| Formula | Symmetry | Functional | Result |
|---|---|---|---|
| MnP-type NiSi | - | PBE | unit cell volume 97.71 Å³; number of atoms in the cell 8 |
| NaH3N3C3O3Cl | R3m | MACE-MPA-0 (machine-learned potential) | unit cell volume (hexagonal axes, 42 atoms) 567.3 Å³; volume per atom 13.51 Å³ |
| HfSn2 | I4/mmm, #139 | PET-OMAD-S (machine-learned potential) | unit cell volume 132.0 Å³; number of atoms in the cell 6; volume per atom 22.01 Å³ |
| SnSiSe4 | I-4, #82 | r2SCAN | unit cell volume 354.6 Å³; number of atoms in the cell 12; volume per atom 29.55 Å³ |